Calculated properties

Nb2W3Mo4 (No. 139) by r2SCAN meta-GGA → bulk modulus B0 264 GPa